First-principles data

r2SCAN+rVV10 run on C8H20AuF6N4P (C2/m) finished: ΔE_hull = 154 meV per atom, cohesive energy Ec = 4.15 eV atom⁻¹, density = 2.39 g/cm^3, formation energy per atom including spin-orbit coupling = -0.638 eV atom⁻¹